formula & space group & method & field gradient Vzz (Mg) [×10²¹ V/m²] & field gradient's asymmetry (Mg) & quadrupole coupling size (Mg) [MHz] & highest NQR line (Mg) [MHz] & field gradient Vzz (Nb) [×10²¹ V/m²] & field gradient's asymmetry (Nb) \\
\hline
MgNb2Ru3 & P4/mmm & r2SCAN & -0.27 & 0.00 & 1.31 & 0.392 & 3.26 & 0.00 \\